{"compound": "SbAlTe3", "space_group": "P-1", "system": "(100) surface, 8.1 Å film", "method": "HSE06", "theoretical direct gap E_g,dir [eV]": 1.777}